DFT results

When a tetragonal Ta₂Si (112)/hexagonal WN (0001) junction is calculated with r2SCAN+rVV10, the W_sep is 6.31 J/m2, the d_min (film–substrate) is 2.54 angstrom and the Φ(Ta₂Si) − Φ(WN) is -1.18 eV.

When a cubic PbS (100)/cubic PbSe (100) junction is calculated with r2SCAN+rVV10, the W_sep is 0.72 J/m2, the d_min (film–substrate) is 2.99 angstrom and the interface dipole barrier is 0.04 eV.

When a cubic Ag (111)/hexagonal WB₂ (0001) junction, coincidence cell 2 is calculated with r2SCAN+rVV10, the W_sep is 3.56 J/m2, the d_min (film–substrate) is 2.89 angstrom and the Φ(Ag) − Φ(WB₂) is -0.563 eV.

When Cd (0001)/Ta₂Si (101) is calculated with r2SCAN+rVV10, the W_sep is 2.21 J/m2, the adhesion energy W_ad (capped at twice the metal's surface energy) is 0.92 J/m2, the wetting angle is 0 degrees and the equilibrium interface separation d_eq is 2.13 angstrom.

When a cubic TaC (100)/W (100) (Pm3̄n) junction is calculated with r2SCAN+rVV10, the W_sep is 3.93 J/m2, the d_min (film–substrate) is 2.28 angstrom and the Φ(TaC) − Φ(W) is -1.49 eV.

When a cubic PaAs (100)/cubic ThP (100) junction is calculated with r2SCAN+rVV10, the W_sep is 2.53 J/m2, the d_min (film–substrate) is 2.83 angstrom and the Φ(PaAs) − Φ(ThP) is 0.368 eV.

When a cubic Ar (110)/tetragonal CuBS₂ (101) junction is calculated with r2SCAN+rVV10, the W_sep is 0.176 J/m2, the d_min (film–substrate) is 3.04 angstrom and the interface dipole barrier is -0.346 eV.